DFT results

Crystal	Symmetry	Method	Wavenumber of the highest-lying longitudinal polar phonon [cm-1]
InAlS3	Cmc21	r2SCAN and r2SCAN+rVV10	426